Simulation summary

| Crystal | Symmetry | Method | Conventional cell volume (hexagonal axes) [Å³] | Number of formula units Z |
|---|---|---|---|---|
| rhombohedral Zn2Mg2S3Se | R3m, rhombohedral | DFT (r2SCAN) | 523.6 | 3 |